* amorphous Sn65Ge28In7 oxide: r²SCAN (remark: a learned potential made the glass) static dielectric constant 15.006
* amorphous Ge₇Te₂₄Se₆₉ (at.%): r²SCAN (remark: a learned potential made the glass) static dielectric constant 12.087
* amorphous SiO₂–ZrO₂–La₂O₃–P₂O₅ (60.9 mol% SiO₂, 24.1 mol% ZrO₂, 8 mol% La₂O₃, 6.9 mol% P₂O₅): r²SCAN (remark: a learned potential made the glass) static dielectric constant 8.701
* amorphous Al58B23Si19 oxide: r²SCAN (remark: a learned potential made the glass) static dielectric constant 6.259
* amorphous SnO₂–ZnO–GeO₂–SiO₂ (45 mol% SnO₂, 23 mol% ZnO, 21 mol% GeO₂, 11 mol% SiO₂): r²SCAN (remark: a learned potential made the glass) static dielectric constant 11.678
* amorphous In50Sn24Zn17Al9 oxide: r²SCAN (remark: a learned potential made the glass) static dielectric constant 15.105
* amorphous PbO–SiO₂–La₂O₃–TeO₂ (34.3 mol% PbO, 23.2 mol% SiO₂, 10.5 mol% La₂O₃, 32 mol% TeO₂): r²SCAN (remark: a learned potential made the glass) static dielectric constant 16.5
* amorphous HfO₂–Al₂O₃ (77.3 mol% HfO₂, 22.7 mol% Al₂O₃): r²SCAN (remark: a learned potential made the glass) static dielectric constant 15.632
* amorphous Ge₃₇Te₃₉Se₂₄ (at.%): r²SCAN (remark: a learned potential made the glass) static dielectric constant 16.956
* amorphous TiO₂–SiO₂–Y₂O₃–Ta₂O₅ (74.4 mol% TiO₂, 14.4 mol% SiO₂, 7.2 mol% Y₂O₃, 3.9 mol% Ta₂O₅): r²SCAN (remark: a learned potential made the glass) static dielectric constant 21.127
* amorphous Sb29Ge26Te40Se5: r²SCAN (remark: a learned potential made the glass) static dielectric constant 34.563
* amorphous Y₂O₃–TiO₂–SiO₂ (49.3 mol% Y₂O₃, 34.3 mol% TiO₂, 16.4 mol% SiO₂): r²SCAN (remark: a learned potential made the glass) static dielectric constant 18.864
* amorphous Sn54In46 oxide: r²SCAN (remark: a learned potential made the glass) static dielectric constant 16.011
* amorphous SiO₂–ZnO–Al₂O₃ (67.4 mol% SiO₂, 23.9 mol% ZnO, 8.7 mol% Al₂O₃): r²SCAN (remark: a learned potential made the glass) static dielectric constant 5.64
* amorphous Ge24As14Sb6Te56: r²SCAN (remark: a learned potential made the glass) static dielectric constant 23.439
* amorphous SiO₂–Y₂O₃–La₂O₃ (66.7 mol% SiO₂, 19.3 mol% Y₂O₃, 14 mol% La₂O₃): r²SCAN (remark: a learned potential made the glass) static dielectric constant 12.026
* amorphous Si₂₉As₃₉Te₃₂ (at.%): r²SCAN (remark: a learned potential made the glass) static dielectric constant 12.849
* amorphous TiO₂–Al₂O₃–SiO₂ (80.2 mol% TiO₂, 9.9 mol% Al₂O₃, 9.9 mol% SiO₂): r²SCAN (remark: a learned potential made the glass) static dielectric constant 20.2
* amorphous Hf₀.₆₇La₀.₂₂Al₀.₁₁O₀.₈₈N₀.₆₄: r²SCAN (remark: a learned potential made the glass) static dielectric constant 21.6
* amorphous Sn54Zn29Al17 oxide: r²SCAN (remark: a learned potential made the glass) static dielectric constant 14.393
* amorphous ZnO-SnO₂ (molar ratio 66:34): r²SCAN (remark: a learned potential made the glass) static dielectric constant 14.218
* amorphous As₁₈Se₈₂ (at.%): r²SCAN (remark: a learned potential made the glass) static dielectric constant 9.629
* amorphous HfO₂–Ta₂O₅–Y₂O₃ (80.2 mol% HfO₂, 15.6 mol% Ta₂O₅, 4.2 mol% Y₂O₃): r²SCAN (remark: a learned potential made the glass) static dielectric constant 18.953
* amorphous As₁₄Sb₄₀Se₄₆ (at.%): r²SCAN (remark: a learned potential made the glass) static dielectric constant 31.238